Q: What does HSE06 give for a vacancy–In defect pair (V_O–In_Hf) in monoclinic HfO2?
A: The net spin moment (charge +2) is 1 μB, the net spin moment (charge +1) is 0 μB, the net spin moment (charge -1) is 0 μB, the net spin moment (charge -2) is 1 μB and the net spin moment (charge -3) is 0 μB.